Calculated properties

Al₂Mo₃Hf₂Ta [C2, No. 5] by SevenNet-l3i5 (machine-learned potential) => formation enthalpy -0.26 eV per atom
HgZnTeS [R3m] by HSE06+D3 => formation enthalpy -0.43 eV per atom